At the MACE-MPA-0 (machine-learned potential) level, Al2 Bi1 La1 O6 (P4/mmm) shows a unit cell volume of 111.0 Å³ and a number of formula units Z of 1.
At the r²SCAN level, O5 Rb1 Sc3 (R32) shows a unit-cell volume (hexagonal axes, 54 atoms) of 736.0 Å³.
At the r²SCAN level, Ge1 Hf1 Ni1 (F-43m) shows a conventional cell volume of 197.0 Å³ and a number of atoms in the cell of 12.
At the HSE06 level, Br2 I1 Li1 (P63/mmc) shows a cell volume V of 254.4 Å³ and a number of formula units Z of 2.
At the GGA-PBE level, Al1 Ga2 N1 P2 (Imm2) shows a unit cell volume (12 atoms) of 205.5 Å³.
According to r²SCAN, zircon-type LuPO4 (I41/amd) has a unit cell volume of 275.0 Å³ and a number of atoms in the cell of 24.
According to GGA-PBEsol, Ge1 Pt4 Si3 (R3m) has a conventional cell volume (hexagonal axes) of 360.3 Å³ and a number of formula units Z of 3.
At the r2SCAN+rVV10 level, Bi1 Mg1 Rh1 (I4/mmm) shows a conventional cell volume of 245.2 Å³ and a number of atoms in the cell of 12.
According to PET-OMat-S (machine-learned potential), Fe (elemental iron) (Fm-3m) has a unit cell volume (4 atoms) of 41.32 Å³.
According to GGA-PBE, Au3 Na1 S2 (C2/m) has a unit cell volume (24 atoms) of 597.2 Å³ and a volume per atom of 24.88 Å³.
At the HSE06 level, Co1 Cs1 Fe1 O4 (Cm) shows a unit cell volume of 278.3 Å³ and a number of formula units Z of 2.
At the r²SCAN level, Ga1 Hf1 Pd6 (P4/mmm) shows a volume of the conventional unit cell (Z = 1) of 122.2 Å³.
According to r²SCAN, Rb2ZrF6 (Cmcm) has a unit cell volume (Z = 4) of 568.8 Å³.
According to GGA-PBEsol, As1 B2 N1 (R3m) has a volume of the unit cell (hexagonal axes) of 116.3 Å³, a number of formula units Z of 3 and a volume per atom of 9.691 Å³.
According to r2SCAN+rVV10, Al1 N1 Sc2 (P63/mmc) has a volume of the unit cell (8 atoms) of 128.8 Å³.
According to MACE-MPA-0 (machine-learned potential), Ti2TaPd (P4/mmm) has a unit cell volume of 66.45 Å³, a number of formula units Z of 1 and a volume per atom of 16.61 Å³.
According to HSE06, Fr2 I6 Th1 (P-3m1) has a cell volume of 466.6 Å³, a number of formula units Z of 1 and a volume per atom of 51.84 Å³.
According to PET-OMat-S (machine-learned potential), Ga1 Mg2 (P-62m) has a unit cell volume of 124.6 Å³ and a number of atoms in the cell of 6.
According to r²SCAN, Ge1 Mo2 Re1 Si5 (I4mm) has a volume of the unit cell of 243.2 Å³ and a number of atoms in the cell of 18.
At the GGA-PBEsol level, Cs2 Hg1 Se1 (Fm-3m) shows a conventional cell volume (Z = 4) of 599.7 Å³ and a volume per atom of 37.48 Å³.
According to PET-OMat-S (machine-learned potential), Al3 As1 Ga1 Sb3 (R3m) has a cell volume V (hexagonal axes) of 682.6 Å³, a number of formula units Z of 3 and a volume per atom of 28.44 Å³.
According to r²SCAN, Sb2O5 (antimonic oxide) (C2/c) has a volume of the conventional unit cell (Z = 4) of 324.0 Å³.
According to GGA-PBEsol, C2 I1 Sc3 (P-3m1) has a volume of the unit cell of 99.03 Å³, a number of atoms in the cell of 6 and a volume per atom of 16.51 Å³.
At the GGA-PBEsol level, Be12 Co1 (I4/mmm) shows a cell volume V (Z = 2) of 206.8 Å³.